LaBN2 in R-3c | DFT (r2SCAN) | effective mass of holes in the a–b plane: 1.7 m_0 | mh* (∥ c): 0.94 m_0
C3H3O2N4I in P-1 | r2SCAN+rVV10 | effective mass of holes at an angle of 18° to [10−1]: 0.77 m_0 | hole mass 21° off the (010) normal: 2.8 m_0
Ca4Ni3CoSi8O24 in P2 | r2SCAN+U | hole effective mass along a: 28 m_0 | effective hole mass along the ab-plane normal: 36 m_0
La2O2(CN2) in P63/mmc | DFT (r2SCAN) | effective mass of holes in the a–b plane: 23 m_0 | mh* (∥ c): 0.81 m_0
InNb4Te4Se4 in R3m | r2SCAN+rVV10 | effective mass of holes in the a–b plane: 8.0 m_0 | mh* (∥ c): 4.4 m_0
CoMnP2O7 in P1 | r2SCAN+U | effective mass of holes at an angle of 3° to [101]: 1.4 m_0 | hole mass 5° off the (010) normal: 11 m_0
Cs2ZnSe2 in Ibam | r2SCAN+rVV10 | mh* (∥ c): 1.4 m_0 | hole effective mass along a: 1.6 m_0 | effective mass of holes in the b direction: 18 m_0
TlAgThSe3 in Cmcm | r2SCAN+rVV10 | hole effective mass along a: 0.97 m_0 | effective mass of holes in the b direction: 1.8 m_0 | mh* (∥ c): 3.1 m_0
Na2IrTeO6 in R3 | DFT (r2SCAN) | effective mass of holes in the a–b plane: 6.3 m_0 | mh* (∥ c): 36 m_0
C2H2O4Pb in P212121 | r2SCAN+rVV10 | effective mass of holes in the b direction: 0.85 m_0 | hole effective mass along a: 1.5 m_0 | mh* (∥ c): 5.1 m_0
BaBeAsH in P4/nmm | DFT (r2SCAN) | effective mass of holes in the a–b plane: 0.57 m_0 | mh* (∥ c): 21 m_0
C15H15NO3 in P21 | r2SCAN+rVV10 | effective mass of holes in the b direction: 8.2 m_0 | mh* (2° from a*): 26 m_0